DFT results

1. orthorhombic La4Co3Cu [Pmm2]: r2SCAN meta-GGA cell volume per atom 22.9 A^3/atom
2. CeMg2Ni9 [R-3m]: r²SCAN+SOC spin magnetization 0.19 T